{"formula": "orthorhombic MgSn2Sb2", "sg": "Cmc2_1", "xc": "r2SCAN+rVV10", "volume of the unit cell [Å³]": 569.4, "number of atoms in the cell": 20}
{"formula": "orthorhombic Sc2ZrPd3", "sg": "Immm", "xc": "r²SCAN", "conventional cell volume [Å³]": 225.6, "number of atoms in the cell": 12, "volume per atom [Å³]": 18.80}
{"formula": "orthorhombic Fe2Rh5Ge", "sg": "Pbam", "xc": "r²SCAN", "unit cell volume [Å³]": 217.8, "number of formula units Z": 2, "volume per atom [Å³]": 13.61}
{"formula": "trigonal Ag6Al7O12", "sg": "P-31m", "xc": "r²SCAN", "cell volume [Å³]": 267.0, "number of atoms in the cell": 25}
{"formula": "monoclinic Tl2PbMgBr6", "sg": "P2_1/c", "xc": "r2SCAN+rVV10", "unit cell volume (20 atoms) [Å³]": 633.6}
{"formula": "triclinic Cr6O11", "sg": "P-1", "xc": "HSE06", "cell volume V (34 atoms) [Å³]": 325.4}
{"formula": "BaAgSn3", "sg": "I4mm", "xc": "HSE06", "cell volume (10 atoms) [Å³]": 290.3, "volume per atom [Å³]": 29.03}
{"formula": "cubic Au2Si", "sg": "Fm-3m", "xc": "SCAN", "unit cell volume (12 atoms) [Å³]": 206.5}
{"formula": "tetragonal Ba3CrO5", "sg": "I4/mcm", "xc": "r2SCAN+U", "volume of the unit cell [Å³]": 622.1, "number of formula units Z": 4}
{"formula": "monoclinic Cu2ZnSiS2Te2", "sg": "C2", "xc": "PBEsol", "unit cell volume (Z = 2) [Å³]": 343.2}
{"formula": "tetragonal Cs2AgHgCl6", "sg": "P4_2/mnm", "xc": "r2SCAN+rVV10", "unit cell volume (20 atoms) [Å³]": 568.8}
{"formula": "tetragonal NbV2O3", "sg": "P4/mmm", "xc": "r²SCAN", "cell volume V (Z = 1) [Å³]": 66.06}